Simulation summary

Calculations on a neutral nickel-site vacancy (V_{Ni}) in TiAl3-type TaNi₃ (Ni-rich growth, Wyckoff site 2b at x = 0, y = 0, z = 0.5) with r²SCAN yield a formation energy of 1.6 eV. With HSE06, we obtain for neutral interstitial barium (Baᵢ) in Ba₅Al₆ in P6̄m2 (supercell of 33 atoms, under aluminum-rich conditions) (remark: doubtful: it includes the strain energy of another functional's geometry) a formation energy of 2.3 eV.